Calculated properties

Compound, Symmetry, Method, Remark, Result
tetragonal Ba3Ta2O7 (barium tantalum oxide), I4/mmm, r²SCAN, -, phonon free energy at 50 K 52 meV/atom; phonon free energy at 100 K 50 meV/atom; phonon free energy at 200 K 37 meV/atom; phonon free energy at 298 K 15 meV/atom; phonon free energy at 600 K -89 meV/atom; phonon free energy at 1000 K -285 meV/atom
orthorhombic La3GaO6 (lanthanum gallium oxide), Cmc21, r²SCAN, signs depend on the cell's orientation, r51 (ionic) -1.37 pm/V; r13 (ionic) -1.24 pm/V; r23 (ionic) -1.34 pm/V; r33 (ionic) 1.02 pm/V; r42 (ionic) -0.59 pm/V